When Sc8Ni2Ir (C2/m) is calculated with r2SCAN, the mean Bader atomic volume of scandium is 13.5 Å^3, the mean Bader atomic volume of nickel is 33.0 Å^3 and the mean Bader atomic volume of iridium is 42.1 Å^3.